Simulation summary

Compound	Symmetry	Case	Functional	Remark	Result
GaSiO3	P-31m	holes	r2SCAN with spin–orbit coupling	-	Seebeck coefficient at 600 K (doping 1e+18 per cm³) 577 μV/K; Seebeck coefficient at 600 K (doping 1e+19 per cm³) 380 μV/K; Seebeck coefficient at 600 K (doping 1e+20 per cm³) 197 μV/K; Seebeck coefficient at 600 K (doping 1e+21 per cm³) 97 μV/K
PdPt8	I4/mmm	(301) surface	DFT (r2SCAN)	-	work function 5.66 eV
NiSi on Si(110), with Sc segregation	-	-	r2SCAN with HSE06 band edges	this method failed its lab check	electron barrier 0.39 eV; hole barrier 0.73 eV
Sc-Hf-Fe-Cu compound ScHfFeCu	P4mm, #99	-	DFT (r2SCAN)	-	sizes of spin moments (with spin-orbit coupling, Sc) 0.21 μB; sizes of spin moments (with spin-orbit coupling, Hf) 0.20 μB; sizes of spin moments (with spin-orbit coupling, Fe) 1.45 μB; net spin moment (with spin-orbit coupling) 0.64 μB per formula unit
BaSrCaSnO	Pmm2, #25	2 + 2 superlattice	DFT-PBEsol	-	formation energy -1.54 eV/atom
MoSi2-type Ti2Pd	I4/mmm	(103) surface, ending in Ti2Pd over Ti2Pd	DFT (r2SCAN)	-	surface energy 1.92 J/m2
Yb2H3Br	P-3m1, #164	-	SevenNet-0 (machine-learned potential)	-	shear modulus (Hill average) 27.01 GPa; Young's modulus (Hill average) 65.45 GPa; elastic constant C11 67.31 GPa; elastic constant C12 22.92 GPa; elastic constant C13 16.05 GPa; elastic constant C33 97.94 GPa
Na3Pt9B5	Cmcm	-	DFT (r2SCAN)	-	calculated band gap with spin-orbit coupling 0.00 eV
ZrSiO4 glass	-	Cu interstitial, mean over sites	hybrid DFT (HSE06)	this method failed its lab check; a learned potential made the glass	transition level above valence band (+1/-1) 4.71 eV; transition level below conduction band (+1/-1) 0.85 eV
Na3Y3PaSe8 (sodium yttrium protactinium selenide)	R-3m, #166	-	r2SCAN+rVV10	-	calculated band gap 0.64 eV
K2SnI2Cl2	C2/m, #12	-	hybrid DFT (HSE06)	-	calculated band gap 2.92 eV
Ni12AlBi3	P4/mmm	-	MS-PBEl	-	density of states within about 0.4 eV of the Fermi level 0.776 states/eV per atom
SrPO3F (strontium monofluorophosphate)	P21/c, #14	-	DFT (r2SCAN)	-	formation energy -3.11 eV/atom
Y4BiTe2Se	P2/m	-	r2SCAN+rVV10	-	permittivity at 633 nm (ε1) 1.9; permittivity at 633 nm (ε2) 5.5
Rh4Ni2In2BC	I4/mmm, #139	-	HSE03	-	bulk modulus 214 GPa
CuCdGaS3 (copper cadmium gallium sulfide)	Cm, #8	Ga on the Cu site, in the growth that favours it most	r2SCAN with HSE06 band edges	further charges may be stable	formation energy with Fermi level in mid gap 0.65 eV
MgBe4Se5 (magnesium beryllium selenide)	I-4, #82	temperature: 300	r2SCAN+rVV10	-	lattice thermal conductivity in its best direction at 300 K by the Boltzmann equation in r2SCAN 28.91 W/(m K); mean lattice thermal conductivity with one isotope of each element at 300 K by the Boltzmann equation in r2SCAN 34.33 W/(m K); share of the heat-carrying phonons' scattering that is by four-phonon collisions at 300 K by the Boltzmann equation in r2SCAN 5.7 %; free path beyond which half of the heat is carried at 300 K by the Boltzmann equation in r2SCAN 174.5 nm; lattice thermal conductivity along a at 300 K by the Boltzmann equation in r2SCAN 28.91 W/(m K); lattice thermal conductivity along b at 300 K by the Boltzmann equation in r2SCAN 28.91 W/(m K)
AgAlS2 (silver thioaluminate)	Pna21, #33	(010) surface plane, 3.9 Å film	mBEEF	-	surface electron affinity 3.33 eV
Co0.75Ga0.25Pt3	Pm-3m, #221	random alloy	DFT (r2SCAN)	-	mean nearest neighbour distances (Co–Pt) 2.74 Å; mean nearest neighbour distances (Ga–Pt) 2.75 Å
MgMn4Si8O22	P1	-	hybrid DFT (HSE06)	-	sizes of the largest moments within atomic spheres (Mn) 4.15 μB
Ag2FeGaO4	P-3m1	-	r2SCAN+U	-	energy above hull 2 meV/atom; density 6.89 g/cm³
cubic CsSnBr3	Pm-3m	-	DFT (r2SCAN)	-	formation energy -1.36 eV/atom
La-Ir-Pt compound LaIr3Pt2	P6/mmm, #191	-	DFT-PBEsol	-	volume 17.7 Å³/atom
FeRhCu	I4mm	-	DFT (r2SCAN)	-	magnetic moment 1.34 μB/atom